Calculated properties

compound & space group & case & method & result \\
\hline
film of InBr(110) on SrAu$_2$O$_4$(112) & - & - & r2SCAN+rVV10 & work of separation 1.77 J/m²; shortest distance across 2.02 Å; interface dipole -1.64 eV \\
HfNF & No. 14 & 300 K & DFT-r2SCAN & lattice thermal conductivity within one 100 nm grain (a) 2.5 W/(m K); lattice thermal conductivity within one 100 nm grain (b) 5.7 W/(m K); lattice thermal conductivity within one 100 nm grain (c) 6.9 W/(m K) \\
ZrFe4Si2 & Pnnm & - & DFT-r2SCAN & magnetic moment 1.33 μB per atom \\
C$_{20}$H$_{17}$N$_3$ & No. 4 & - & r2SCAN+rVV10 & energy above hull 197 meV/atom; cohesive energy 5.18 eV/atom; density 1.41 g/cm³ \\